Simulation summary

compound  symmetry  functional  result
C2H6Mg  P21/c  r2SCAN+D3(BJ)  unit-cell volume (Z = 4) 299.4 Å³
BiAlO3  R3m  PBE+D3(BJ)  unit-cell volume (hexagonal axes, Z = 3) 167.8 Å³; volume per atom 11.18 Å³